r²SCAN+rVV10 gives the neutral point defect V(Ga) in 2H-GaS (gallium chemical potential at its upper limit) a formation energy before geometry optimization of 4.44 eV.